Computed values

WNbGeSi3 in Cm by PBE => cell volume (Z = 2) 176.1 Å³, volume per atom 14.67 Å³
PbSiF6 in F-43m by PBE => unit cell volume (Z = 4) 479.0 Å³
CdAg2SnS4 in I-4 by PET-OMat-S (machine-learned potential) => volume of the unit cell (16 atoms) 403.8 Å³
HfTi3CN3 in P4/mmm by r2SCAN => unit cell volume (Z = 1) 82.23 Å³